Simulation summary

HSE06 with spin–orbit coupling gives electron carriers in ordered CdTe0.25Se0.75 (space group No. 215) a Seebeck coefficient at 900 K (doping 1e+18 per cm³) of -360 μV/K and a Seebeck coefficient at 900 K (doping 1e+19 per cm³) of -177 μV/K. r²SCAN with spin–orbit coupling gives holes in the valence band of double perovskite Ca2ScTaO6 a Seebeck coefficient at 900 K (doping 1e+18 per cm³) of 916 μV/K, a Seebeck coefficient at 900 K (doping 1e+19 per cm³) of 718 μV/K, a Seebeck coefficient at 900 K (doping 1e+20 per cm³) of 520 μV/K and a Seebeck coefficient at 900 K (doping 1e+21 per cm³) of 325 μV/K.